Computed values

DFT (PBEsol) gives a neutral P vacancy in InGa2PAs2 (Cm) (36-atom cell, from the pure elements) an E_f of 2.7 eV.
DFT (r2SCAN) predicts that Sr2AuAl6Si4 (R-3m) has a rigidity modulus of 44.2 GPa, a tensile modulus of 110 GPa, a Poisson coefficient of 0.24, a mass per unit volume of 3.83 g/cm3, a hydrostatic bulk modulus of 70.5 GPa and an AU of 0.40.
DFT (r2SCAN) gives cubic Rb7NaGe8 (Pa-3, cubic) a mean net atomic charge of Rb from Bader analysis of 0.74 e, a mean net atomic charge of Na from Bader analysis of 0.78 e and a mean net atomic charge of Ge from Bader analysis of -0.75 e.
SevenNet-0+D3(BJ) (machine-learned potential) gives In2Ga2S3Se (Cm) (+3% biaxial strain in the (100) plane) a total energy per atom referenced to zero strain of 13.17 meV atom⁻¹ and an average in-plane stress (tensile positive) of 2.675 GPa.
DFT (r2SCAN) predicts that triclinic GdRuO4 (P-1, triclinic) (at T = 600 K) has a median phonon MFP for thermal transport of 13 nm, a median speed of heat-carrying phonons of 2.7 km/s and a thermal-conductivity-weighted median phonon lifetime of 4.1 ps.
DFT (r2SCAN) gives orthorhombic MgWB4 (Immm, orthorhombic) a calculated band gap including spin-orbit coupling of 0.00 eV.
HSE06+SOC predicts that monoclinic cobalt phosphoselenide (CoPSe) (P21/c, monoclinic) has a 600 K intrinsic carrier concentration of 1.1e+16 cm^-3 and a 900 K intrinsic carrier concentration of 4.7e+17 cm^-3.
DFT (r2SCAN) predicts that the tetragonal HfNi4Si2 (110) surface (P42/mnm, tetragonal) (ISPIN = 1) has an E_surf of 2.4 J/m^2.